Computed values

## Th3Si2 (space group P4/mbm, no. 127)
r²SCAN results
magnetic moment: 0.00 μB/formula unit

## CdZnSeS (space group P222, no. 16)
r²SCAN results
magnetic moment: 0.00 μB/formula unit

## Pb2TiO3 (space group P4/mmm, no. 123)
r2SCAN+U+rVV10 results
magnetic moment: 0.00 μB/formula unit

## ZrMnSi (space group Pnma, no. 62)
r²SCAN results
magnetic moment: 0.00 μB/formula unit